First-principles data

cubic PdPt3 (space group Pm-3m) by PET-OMAD-S (machine-learned potential) -> speed of sound (shear waves, polycrystal) 1.685 km s⁻¹, ΘD (elastic) 231.1 K